With r²SCAN+rVV10, we obtain for BaZnMnTe3 (No. 63) a unit cell volume of 718.3 Å³ and a number of formula units Z of 4. With r²SCAN+rVV10, we obtain for Sn2AsTe (No. 166) a unit cell volume (hexagonal axes) of 325.2 Å³, a number of formula units Z of 3 and a volume per atom of 27.10 Å³. With PBE, we obtain for SrAgSeH (No. 129) a unit cell volume of 161.9 Å³ and a number of formula units Z of 2. Calculations on TiSnF6 (R-3) with r2SCAN yield a unit cell volume (hexagonal axes) of 378.2 Å³, a number of atoms in the cell of 24 and a volume per atom of 15.76 Å³.